DFT results

## Mg2 O1 S1 [Pmmn]
DFT (LDA) results
unit-cell volume: 106.7 Å³
number of formula units Z: 2
volume per atom: 13.33 Å³

## Na1 Rb3 [P6$_{3}$/mmc]
r2SCAN+rVV10 results
unit-cell volume: 597.1 Å³
number of atoms in the cell: 8

## Li1 Mg5 Rb1 Te8 Zn2 [C2]
DFT (r2SCAN) results
unit-cell volume: 1321 Å³
number of formula units Z: 2
volume per atom: 38.84 Å³

## C1 N1 Nb1 Ta1 [P3m1]
DFT (PBE) results
unit-cell volume: 44.96 Å³
number of atoms in the cell: 4

## Pb2B2SiO7 [P-421m]
DFT (r2SCAN) results
unit-cell volume (24 atoms): 277.6 Å³
volume per atom: 11.57 Å³

## Mn6 Sc1 Sn6 [P6/mmm]
DFT (r2SCAN) results
unit-cell volume (13 atoms): 243.5 Å³
volume per atom: 18.73 Å³

## TiMoSi4C6 [Pmm2]
MACE-MPA-0 (machine-learned potential) results
unit-cell volume: 134.9 Å³
number of atoms in the cell: 12

## Cl4 Gd1 Li1 [I4$_{1}$/a]
DFT (r2SCAN) results
unit-cell volume (24 atoms): 551.8 Å³

## Sc2 Sn3 [Immm]
PET-MAD-S 1.6 (machine-learned potential) results
unit-cell volume: 243.4 Å³
number of formula units Z: 2

## Ge1 N4 Si1 Zr1 [Imma]
PET-OMat-S (machine-learned potential) results
unit-cell volume (28 atoms): 306.8 Å³
volume per atom: 10.96 Å³

## Cl6 H2 Sb1 [C2/c]
r2SCAN+rVV10 results
unit-cell volume (Z = 4): 852.1 Å³

## NbVN2 [P-6m2]
DFT (r2SCAN) results
unit-cell volume: 39.01 Å³
number of atoms in the cell: 4

## Al6 Ni5 [Immm]
PET-OMat-S (machine-learned potential) results
unit-cell volume: 281.5 Å³
number of formula units Z: 2
volume per atom: 12.80 Å³

## lithium peroxide [P4$_{2}$/mnm]
AM05 results
unit-cell volume (8 atoms): 80.19 Å³
volume per atom: 10.02 Å³

## Ag2 As1 Ba1 Sb1 Sr1 [Imm2]
DFT (r2SCAN) results
unit-cell volume: 681.9 Å³
number of formula units Z: 4
volume per atom: 28.41 Å³

## Hg2Ga3AlIn2 [Immm]
hybrid DFT (HSE06) results
unit-cell volume: 353.0 Å³
number of atoms in the cell: 16
volume per atom: 22.07 Å³